Computed values

half-Heusler LiZnN, at p = 15 GPa by PBEsol → lowest optical phonon at the zone centre (negative if imaginary) 407.3 cm⁻¹, mean lattice thermal conductivity at 300 K 26.16 W/(m K), mean lattice thermal conductivity at 300 K with a single isotope of each element 35.00 W/(m K)
hexagonal diamond Si [P6_3/mmc, No. 194], at p = 4 GPa by PBEsol → lowest optical phonon at the zone centre (negative if imaginary) 81.92 cm⁻¹
HfTaC2 [P-3m1, No. 164] by r2SCAN → lowest optical phonon at the zone centre (negative if imaginary) 45.76 cm⁻¹, resistivity from phonons at 300 K (in the basal plane) 39.57 μΩ cm, resistivity from phonons at 300 K (along c) 27.33 μΩ cm, electron-phonon coupling constant λ 0.786, electrons' mean free path at 300 K 4.071 nm
Mo2CSi [Pmm2, No. 25] by MACE-MPA-0 (machine-learned potential) (remark: doubtful: it relaxed to a cell whose proportions differ from the given one's by over 8%) → lowest optical phonon at the zone centre (negative if imaginary) 119.1 cm⁻¹
ordered In0.5Sc0.5N [P3m1, No. 156] by PBEsol → lowest optical phonon at the zone centre (negative if imaginary) 121.2 cm⁻¹, mean lattice thermal conductivity at 300 K 58.33 W/(m K), lattice thermal conductivity across the c axis at 300 K 67.06 W/(m K), lattice thermal conductivity along the c axis at 300 K 40.87 W/(m K), mean lattice thermal conductivity at 300 K with a single isotope of each element 58.60 W/(m K)
ordered Hf0.5Zr1.5AlC [P3m1, No. 156] by PBEsol → lowest optical phonon at the zone centre (negative if imaginary) 63.25 cm⁻¹, resistivity from phonons at 300 K (in the basal plane) 13.62 μΩ cm, resistivity from phonons at 300 K (along c) 57.36 μΩ cm, electron-phonon coupling constant λ 0.230, electrons' mean free path at 300 K 10.80 nm
HfNiSi [F-43m, No. 216], at p = 8 GPa by PBE → lowest optical phonon at the zone centre (negative if imaginary) 254.5 cm⁻¹
ordered In0.5Al0.5N [R3m, No. 160] by PBEsol → lowest optical phonon at the zone centre (negative if imaginary) 138.6 cm⁻¹, mean lattice thermal conductivity at 300 K 81.09 W/(m K), lattice thermal conductivity across the c axis at 300 K 90.41 W/(m K), lattice thermal conductivity along the c axis at 300 K 62.46 W/(m K), mean lattice thermal conductivity at 300 K with a single isotope of each element 81.96 W/(m K)